LiVWCl₆ (lithium vanadium tungsten chloride) (P312) by r2SCAN+U => heat of formation -1.4 eV atom⁻¹
LiCdGa (Pnma) by PBEsol => heat of formation -0.2 eV atom⁻¹
HfZrN2 (P-6m2) by PBE (remark: doubtful: it includes the strain energy of another functional's geometry) => heat of formation -1.7 eV atom⁻¹
Sc2AlAs3 (P-6m2) by r²SCAN (remark: doubtful: it includes the strain energy of another functional's geometry) => heat of formation -1.0 eV atom⁻¹
WNbAlC (tungsten niobium aluminum carbide) (P6̄m2) by PBE => heat of formation -0.3 eV atom⁻¹
Sr₃Cu₂S₂F₄ (I4/mmm) by optB86b-vdW => heat of formation -2.7 eV atom⁻¹
BaCuSi (barium copper silicide) (P2₁3) by r²SCAN => heat of formation -0.4 eV atom⁻¹
SrCd₃O₄ (strontium cadmium oxide) (Pm3̄m) by LDA => heat of formation -1.7 eV atom⁻¹
hexagonal ZnS by PBE+D3(BJ) (remark: doubtful: it includes the strain energy of another functional's geometry) => heat of formation -0.9 eV atom⁻¹; vs experimental value: ZnS (cubic (α), F-43m): formation enthalpy = -209 kJ/mol, or -1.08 eV/atom
intermetallic TiAl₂ (I4₁/amd), spin-restricted by r²SCAN => heat of formation -0.5 eV atom⁻¹
SnSiGe₂ (Pmn2₁) by PBE+D3(BJ) (remark: doubtful: it includes the strain energy of another functional's geometry) => heat of formation 0.1 eV atom⁻¹
w-BN (P63mc) by r2SCAN+rVV10 => heat of formation -1.4 eV atom⁻¹; vs experimental value: formation enthalpy = -262 kJ/mol (w-BN (wurtzitic), 298 K, derived from measured w-BN to h-BN transformation enthalpy, differential scanning calorimetry)